{"compound": "titanium niobium vanadium oxide (TiNbVO6)", "space_group": "#4", "method": "HSE06, on the structure from r²SCAN, of the electrons alone, at long wavelengths", "refractive index": 2.414, "linear birefringence": 0.134}
{"compound": "Na4MgFe3(PO4)4", "space_group": "P-1", "method": "HSE06, on the structure from r²SCAN+U, of the electrons alone, at long wavelengths", "refractive index": 1.666, "linear birefringence": 0.026}
{"compound": "barium yttrium zinc oxide (BaY2ZnO5)", "space_group": "#62", "method": "r²SCANh", "remark": "of the electrons alone, at long wavelengths", "refractive index": 2.00, "linear birefringence": 0.0184}
{"compound": "orthorhombic I", "space_group": "Cmce", "method": "r²SCANh", "remark": "of the electrons alone, at long wavelengths", "refractive index": 2.68, "linear birefringence": 1.83, "measured": "refractive index = 3.34 (at 1800 nm)"}